[r2SCAN] SrAg6Sn6 (Immm), 119Sn Mössbauer spectrum: mean isomer shift against CaSnO3 or SnO2 = 2.46 mm/s
[r2SCAN] La2Rh3PdSn2 (P3m1), 119Sn Mössbauer spectrum: mean isomer shift against CaSnO3 or SnO2 = 1.65 mm/s
[r2SCAN] YPtSn4 (Cmcm), 119Sn Mössbauer spectrum: mean isomer shift against CaSnO3 or SnO2 = 2.19 mm/s
[r2SCAN] Ag3Sn4 (C2/m), 119Sn Mössbauer spectrum: mean isomer shift against CaSnO3 or SnO2 = 2.51 mm/s